an amorphous solid of 20.0% Ge, 8.0% Se, 72.0% Te by atoms by r2SCAN+rVV10 (remark: a learned potential made the glass) -> density 5.39 g/cm³
amorphous Ni–Nb (62 at.% Ni and 38 at.% Nb) by DFT (r2SCAN) (remark: a learned potential made the glass) -> density 8.901 g/cm³, mean coordination 12.21, mean bond length 2.668 Å, formation energy -0.109 eV/atom
TaOsC in P3 by DFT-PBEsol -> density 17.30 g/cm³, energy above competing phases 145 meV/atom, states at Fermi level 0.43 per eV per atom
TiFeAs in P-62m by DFT (r2SCAN) -> density 7.11 g/cm³, energy above competing phases 28 meV/atom, cohesive energy 4.75 eV/atom, states at Fermi level 0.48 per eV per atom